First-principles data

Crystal	Space group	Method	Result
CaMg2Ag4	I4/mmm, #139	r2SCAN meta-GGA	unit cell volume 284.1 Å³; number of formula units Z 2; volume per atom 20.29 Å³
Ac6Sb5F3	P2/c	r2SCAN+rVV10	conventional cell volume (Z = 2) 879.8 Å³; volume per atom 31.42 Å³